* AuBaP (P-6m2, #187): PET-OMat-S (machine-learned potential) cell volume 237.8 Å³, number of atoms in the cell 9, volume per atom 26.42 Å³
* Cu3KS3 (C2/m, #12): r²SCAN+rVV10 cell volume 557.5 Å³, number of atoms in the cell 28